DFT results

formula & space group & functional & result \\
\hline
Mg2FeTeO6 & P1, #1 & r2SCAN+U & minimum Te–O interatomic distance 1.92 Å; minimum Fe–O interatomic distance 2.01 Å; minimum Mg–O interatomic distance 2.01 Å \\
Ir2TiSn & I4/mmm, #139 & r2SCAN meta-GGA & minimum Ir–Sn interatomic distance 2.77 Å; minimum Ir–Ti interatomic distance 2.77 Å \\